Calculated properties

Mg2SnSiO6 (space group R3) by DFT-PBEsol → unit cell volume (hexagonal axes) 300.1 Å³, number of formula units Z 3, volume per atom 10.00 Å³
rhombohedral NaP3 (space group #166) by DFT-PBEsol → unit cell volume (hexagonal axes) 365.2 Å³, number of formula units Z 3
tetragonal Na2NiCoAs2 (space group #115) by DFT-PBE → unit cell volume 108.5 Å³, number of formula units Z 1
VCr2 (space group I4/mmm) by DFT (LDA) → unit cell volume 67.87 Å³, number of atoms in the cell 6
RuVO4 (space group Cmmm) by PBEsol+U → unit cell volume 120.1 Å³, number of atoms in the cell 12
AlSc4N5 (space group R-3m) by DFT-PBEsol → unit cell volume (hexagonal axes) 317.4 Å³, number of formula units Z 3
tetragonal YMn2B2C (space group #139) by DFT-r2SCAN → unit cell volume (12 atoms) 145.8 Å³
monoclinic CoSnF4 (space group #14) by r2SCAN+U+rVV10 → unit cell volume (72 atoms) 991.4 Å³
tetragonal La2RuIn (space group #123) by DFT-PBE → unit cell volume 108.0 Å³, number of atoms in the cell 4, volume per atom 27.01 Å³
monoclinic AgTaO2F2 (space group #11) by DFT-r2SCAN → unit cell volume 172.8 Å³, number of atoms in the cell 12
hexagonal TiFeAs (space group #189) by DFT-r2SCAN → unit cell volume (9 atoms) 125.2 Å³
trigonal HfZnAs2 (space group #156) by DFT-HSE06 → unit cell volume (Z = 1) 87.08 Å³
trigonal Re2S2SeTe (space group #156) by r2SCAN+rVV10 → unit cell volume 116.7 Å³, number of formula units Z 1
hexagonal YRh2Cu3 (space group #191) by DFT-r2SCAN → unit cell volume (6 atoms) 92.10 Å³
rhombohedral MnPd (space group #166) by SevenNet-l3i5 (machine-learned potential) (remark: not the ground state) → unit cell volume (hexagonal axes, 6 atoms) 79.05 Å³
Li3PbF6 (space group R3) by rev-vdW-DF2 → unit cell volume (hexagonal axes, 30 atoms) 339.9 Å³
rhombohedral Zr2InS (space group #160) by BLYP → unit cell volume (hexagonal axes) 265.3 Å³, number of formula units Z 3
tetragonal RbInSn (space group #129) by DFT-r2SCAN → unit cell volume 216.5 Å³, number of formula units Z 2, volume per atom 36.09 Å³
orthorhombic MgCuAs (space group #62) by HSEsol → unit cell volume (Z = 4) 191.6 Å³
hexagonal FeAs (space group #194) by DFT (LDA) (remark: not the ground state; doubtful) → unit cell volume 51.95 Å³, number of formula units Z 2
orthorhombic Ca2MgSe3 (space group #71) by DFT-PBEsol → unit cell volume (12 atoms) 283.6 Å³, volume per atom 23.63 Å³
tetragonal Li2Pd5In2 (space group #123) by DFT-r2SCAN → unit cell volume 279.7 Å³, number of formula units Z 2
trigonal ordered In0.5Ga0.5Sb (space group #156) by DFT-HSE06 → unit cell volume (4 atoms) 127.6 Å³
tetragonal TaNi2B2 (space group #139) by SevenNet-l3i5 (machine-learned potential) → unit cell volume (Z = 2) 97.92 Å³